r2SCAN gives CdPdO2 in P4/mmm a unit cell volume (Z = 1) of 49.79 Å³ and a volume per atom of 12.45 Å³. PBE0 gives FeSbO4 in I41md a unit-cell volume (Z = 4) of 263.8 Å³. PET-MAD-S 1.6 (machine-learned potential) predicts that HgCdMg2SeTe3 in Pm has a unit cell volume of 262.3 Å³, a number of atoms in the cell of 8 and a volume per atom of 32.78 Å³. revPBE predicts that Zr2Nb2WC5 in R-3m has a cell volume V (hexagonal axes, Z = 3) of 356.6 Å³ and a volume per atom of 11.89 Å³. PBEsol gives In7As6Sb in R3m a cell volume V (hexagonal axes) of 1222 Å³ and a number of formula units Z of 3. MACE-MPA-0 (machine-learned potential) predicts that Ta2WSiC4 in P3m1 has a unit cell volume (Z = 1) of 102.4 Å³. SevenNet-l3i5 (machine-learned potential) predicts that Zr2SrBaO6 in R3m has a unit cell volume (hexagonal axes, 30 atoms) of 454.4 Å³. PET-OMat-S (machine-learned potential) gives NbIrGa5 in P4/mmm a unit cell volume of 118.4 Å³ and a number of formula units Z of 1.